Computed values

OsCaO2Te in P4/mmm, no. 123 / RPBE / total magnetization 0.00 μB per formula unit
Ru4CoNi5 in P2/m / PBEsol+SOC (remark: another spin order may be lower) / total spin moment 3.87 μB/formula unit
LuTm7Pb16Sb8O48 in C2, no. 5 / r2SCANh (remark: 4f moments left out) / magnetic moment per formula unit 0.00 μB
ThPbSe3 in Pnma, no. 62 / r2SCAN+rVV10 / magnetic moment per formula unit 0.00 μB
Cd2GeP4 in Pnma, no. 62 / r2SCAN / total magnetic moment per formula unit 0.00 μB
LiNiPO4 in Pnma / vdW-DF2 (remark: in its own antiferromagnetic order) / total magnetic moment per formula unit 0.00 μB
Sc2SrO2 in P4/nmm, no. 129 / r2SCAN / magnetic moment 0.00 μB per formula unit
VMnInF6 in P312, no. 149 / HSE06 (remark: another spin order may be lower) / total spin moment per formula unit 7.00 μB
Th2Na2P3F in R3m, no. 160 / r2SCAN / total spin moment per formula unit 0.00 μB
Sn3V2S7Se3 in P3m1, no. 156 / LDA (remark: another spin order may be lower) / total magnetic moment per formula unit 2.05 μB
Pd4GeP in Pnma, no. 62 / r2SCAN / net magnetic moment 0.00 μB/formula unit
Zr2Ga2AlC4 in P63/mmc / r2SCAN / total spin moment per formula unit 0.00 μB
Li2TlMnBr6 in P-1 / LDA (remark: another spin order may be lower) / magnetic moment per formula unit 4.0 μB
Ca2IrO4 in P-62m / r2SCAN (remark: the magnetic order is undecided) / magnetic moment 0.33 μB per formula unit
VMoF6 in R-3 / r2SCAN+U / total spin moment 5.00 μB per formula unit
Ni2YK3O6 in Pnnm, no. 58 / r2SCAN / net magnetic moment 0.00 μB per formula unit